Simulation summary

formula	functional	remark	result
monolayer arsenene on Pd(100)	r2SCAN+rVV10	-	unrelaxed work of separation 2.143 J/m²; spacing 2.077 Å; work function of the contact 5.168 eV; change of vacuum level on adding the sheet -0.446 eV
monolayer WSSe (Se side down) on Cu(110)	r2SCAN+rVV10	-	unrelaxed work of separation 0.863 J/m²; spacing 2.363 Å; work function of the contact 4.451 eV
1L-GaSe on a Sb(01-12) electrode	r2SCAN+rVV10	-	unrelaxed work of separation 0.278 J/m²; work function of the contact 4.199 eV; change of vacuum level on adding the sheet -0.115 eV
1L-phosphorene on a Td-WTe<sub>2</sub> electrode	r2SCAN+rVV10	-	unrelaxed work of separation 0.297 J/m²; spacing 3.42 Å; work function of the contact 4.68 eV; change of vacuum level on adding the sheet 0.144 eV
1L-BiOBr on a ZrSiSe electrode	r2SCAN+rVV10	-	unrelaxed work of separation 0.225 J/m²; spacing 3.42 Å; work function of the contact 4.91 eV; change of vacuum level on adding the sheet -0.0277 eV
1L-PdSe<sub>2</sub> on an Au(111) electrode	r2SCAN+rVV10	-	unrelaxed work of separation 0.803 J/m²; spacing 2.535 Å; work function of the contact 5.295 eV; change of vacuum level on adding the sheet -0.588 eV
1L-GaTe on a Ti(0001) electrode	r2SCAN+rVV10	-	unrelaxed work of separation 1.52 J/m²; spacing 2.46 Å; work function of the contact 4.54 eV; change of vacuum level on adding the sheet -0.314 eV
1L-ZrSe<sub>3</sub> on a ZrTe<sub>2</sub> electrode	r2SCAN+rVV10	-	unrelaxed work of separation 0.261 J/m²; spacing 3.568 Å; work function of the contact 5.020 eV; change of vacuum level on adding the sheet -0.035 eV
1L-WSSe (Se side down) on an Ag(100) electrode	r2SCAN+rVV10	-	unrelaxed work of separation 0.653 J/m²; spacing 2.79 Å; work function of the contact 4.34 eV
1L-SnSe<sub>2</sub> on a Ca<sub>2</sub>N electrode	r2SCAN+rVV10	the sheet didn't stay whole	unrelaxed work of separation 2.375 J/m²; spacing 2.416 Å; work function of the contact 3.607 eV; change of vacuum level on adding the sheet 1.404 eV
1L-SnO on a VSe<sub>2</sub> electrode	r2SCAN+rVV10	-	unrelaxed work of separation 0.239 J/m²; spacing 3.61 Å; work function of the contact 5.21 eV; change of vacuum level on adding the sheet -0.324 eV
1L-WSSe (Se side down) on a Ti(0001) electrode	r2SCAN+rVV10	-	unrelaxed work of separation 1.526 J/m²; spacing 2.383 Å; work function of the contact 4.651 eV; change of vacuum level on adding the sheet 0.213 eV
1L-PdS<sub>2</sub> on a Rh(111) electrode	r2SCAN+rVV10	the sheet didn't stay whole	unrelaxed work of separation 2.163 J/m²; spacing 2.003 Å; work function of the contact 5.222 eV; change of vacuum level on adding the sheet -0.112 eV
1L-SnSe on a ZrN(100) electrode	r2SCAN+rVV10	the sheet didn't stay whole	unrelaxed work of separation 1.353 J/m²; spacing 2.888 Å; work function of the contact 2.249 eV; change of vacuum level on adding the sheet 1.225 eV
1L-ZrS<sub>2</sub> on an AuAl<sub>2</sub>(111) electrode	r2SCAN+rVV10	-	unrelaxed work of separation 1.02 J/m²; spacing 2.26 Å; work function of the contact 4.50 eV
monolayer GaTe on Bi(0001)	r2SCAN+rVV10	-	unrelaxed work of separation 0.237 J/m²; spacing 3.53 Å; work function of the contact 4.197 eV; change of vacuum level on adding the sheet -0.214 eV